DFT results

| Compound | Space group | Method | Result |
|---|---|---|---|
| V5Mn | C2/m | r2SCAN | volume of the unit cell 153.2 Å³; number of atoms in the cell 12 |
| In2AlN2P | P3m1 | r2SCAN | volume of the conventional unit cell 202.0 Å³; number of formula units Z 2 |
| ordered InP0.5As0.5 | P-4m2 | r2SCAN | unit cell volume (4 atoms) 108.3 Å³; volume per atom 27.08 Å³ |
| HfWO2 | P-6 | PET-OMat-S (machine-learned potential) | unit-cell volume (12 atoms) 152.1 Å³ |
| YAu2Tl | Fm-3m | PBEsol | unit cell volume 336.8 Å³; number of formula units Z 4 |
| cesium dihydrogen phosphate | Fdd2 | r2SCAN | volume of the conventional unit cell (Z = 8) 940.8 Å³; volume per atom 14.70 Å³ |
| lanthanum aluminate | P3m1 | MACE-MPA-0+D3(BJ) (machine-learned potential) | unit cell volume 65.29 Å³; number of formula units Z 1 |
| NaGe3P3 | Pmc21 | r2SCAN | unit cell volume 318.9 Å³; number of formula units Z 2; volume per atom 22.78 Å³ |
| Pb2YNbO6 | C2/m | LDA | volume of the unit cell (Z = 2) 277.8 Å³ |
| Rh4Cu3Ag2 | Imm2 | r2SCAN | cell volume V 249.8 Å³; number of atoms in the cell 18 |
| Na2Cu5Ge4O14 | P-1 | r2SCAN+U | cell volume V 321.2 Å³; number of formula units Z 1; volume per atom 12.85 Å³ |
| uranium trioxide | Pm-3m | r2SCAN | volume of the unit cell (Z = 1) 70.96 Å³; volume per atom 17.74 Å³ |
| Y4AsPSe3 | P-6m2 | PET-MAD-S 1.6 (machine-learned potential) | conventional cell volume 249.7 Å³; number of formula units Z 1 |
| Ta2W | I4/mmm | EAM (force field) | volume of the conventional unit cell (Z = 2) 103.0 Å³ |
| CsPbZrF7 | Cmcm | r2SCAN | volume of the conventional unit cell (40 atoms) 762.4 Å³; volume per atom 19.06 Å³ |
| MgHgSn2P4 | I-4 | PBEsol | volume of the conventional unit cell (16 atoms) 398.6 Å³ |
| Cs3Ag2Cl3Br2 | I4/mmm | HSE06 | conventional cell volume (20 atoms) 759.0 Å³ |
| LaPtIn2 | Cmcm | r2SCAN | cell volume V 399.0 Å³; number of formula units Z 4 |
| ZrNbMoCu | F-43m | LDA | unit cell volume (Z = 4) 256.7 Å³ |
| TiTa2CN2 | P-3m1 | PBEsol | cell volume V 61.68 Å³; number of formula units Z 1; volume per atom 10.28 Å³ |
| Zn4SSe3 | P3m1 | r2SCAN+D3(BJ)-ATM | unit cell volume 173.5 Å³; number of formula units Z 1 |
| GdLu2Cd3 | Cmcm | r2SCAN | unit-cell volume 615.8 Å³; number of formula units Z 4 |
| PtB | I4/mmm | r2SCAN | unit cell volume 109.4 Å³; number of formula units Z 4 |
| CaSnSeO6 | P312 | PBEsol | unit cell volume (9 atoms) 113.4 Å³ |